Simulation summary

Task: estimate the DFT (r2SCAN) result for intermetallic Sr2Rh2Sn (C2/c).
Answer: unscreened plasma energy of free electrons 2.49 eV, least unscreened plasma energy over polarisations 1.71 eV, lowest plasmon 11.25 eV, plasmonic quality −ε1/ε2 at 633 nm 0.14, sunlight absorbed by an opaque piece 47 % and daylight through a 10 nm film 29 %

Q: What does DFT (r2SCAN) give for KNa2Hg4 (I4/mmm)?
A: The field gradient Vzz (K) is 0.21 ×10²¹ V/m², the field gradient's asymmetry (K) is 0.00, the quadrupole coupling size (K) is 0.309 MHz, the highest NQR line (K) is 0.154 MHz, the field gradient Vzz (Na) is 0.40 ×10²¹ V/m² and the field gradient's asymmetry (Na) is 0.00.

Q: What does DFT (LDA) give for V5Zn2Al (I4/mmm) (remark: doubtful: it includes the strain energy of another functional's geometry)?
A: The formation energy is -0.05 eV/atom.

Task: estimate the DFT (r2SCAN) result for the (010) surface of Ga2SnO4 (Ama2) (ending in 2 Ga over 3 O and, on the other side, ending in Sn over 2 O).
Answer: mean surface energy 0.84 J/m², empty surface states below conduction bottom 0.54 eV and mean tensile surface stress averaged over directions 0.0 N/m

Q: What does DFT (r2SCAN) give for K2U3O8(TeO3)2 (P-1)?
A: The field gradient Vzz (K) is -0.59 ×10²¹ V/m², the field gradient's asymmetry (K) is 0.66, the quadrupole coupling size (K) is 0.855 MHz, the highest NQR line (K) is 0.457 MHz, the field gradient Vzz (Te) is -49.8 ×10²¹ V/m² and the field gradient's asymmetry (Te) is 0.25.

Q: What does DFT (r2SCAN) give for the strontium platinum germanide SrPt4Ge12 (Im-3)?
A: The wavelength (dip in reflectance) is 600 nm and the reflectance (dip in reflectance) is 43 %.

Task: estimate the r2SCAN + spin-orbit coupling result for the rubidium lead bromide RbPb3Br7 (C2/m).
Answer: r2SCAN gap with the coupling 2.43 eV

Task: estimate the DFT (r2SCAN) result for Ni2GeSi (P21/m).
Answer: bulk modulus 163 GPa